Calculated properties

When AsCa2Mg2PSb2Sr2 (space group Cm) is calculated with r2SCAN meta-GGA, the orientationally averaged effective hole mass (harmonic average) is 0.361 mₑ, the frequency of the highest optical mode at Γ in the computed cell is 294.7 cm^-1 and the mixing enthalpy with respect to Cm Sr2Ca2Mg2AsP3 and Cm Sr2Ca2Mg2Sb3As is 21.14 meV atom⁻¹. We ran DFT (PBEsol) on I6K2NaU (space group Fm-3m) (remark: doubtful) and found that its orientationally averaged effective hole mass (harmonic average) is 4.814 mₑ. We ran PBEsol+SOC on CuPt-ordered AsGa2P (at 1 GPa) and found that its orientationally averaged effective hole mass (harmonic average) is 0.142 mₑ. We ran vdW-DF-cx on Ba2Cu2SSe2 (space group C2/m) and found that its orientationally averaged effective hole mass (harmonic average) is 0.571 mₑ.